Calculated properties

Formula	Symmetry	Functional	Result
La2CoN3	Immm	r²SCAN	lanthanum electric field gradient (Vzz) -6.05 ×10²¹ V/m²; lanthanum electric field gradient (EFG) asymmetry parameter 0.13; size of the La NMR quadrupolar coupling CQ 30.2 MHz; La NQR frequency ν_NQR (highest line) 6.45 MHz; cobalt electric field gradient (Vzz) -4.93 ×10²¹ V/m²; cobalt electric field gradient (EFG) asymmetry parameter 0.30
CaZnSn	P6_3/mmc	r²SCAN	calcium electric field gradient (Vzz) 0.14 ×10²¹ V/m²; calcium electric field gradient (EFG) asymmetry parameter 0.00; size of the Ca NMR quadrupolar coupling CQ 0.142 MHz; Ca NQR frequency ν_NQR (highest line) 0.030 MHz; zinc electric field gradient (Vzz) 9.54 ×10²¹ V/m²; zinc electric field gradient (EFG) asymmetry parameter 0.00